| Crystal | Symmetry | Theory | Volume [Å³/atom] |
|---|---|---|---|
| SrAg2PbCl6 | R-3, No. 148 | r²SCAN+rVV10 | 28.4 |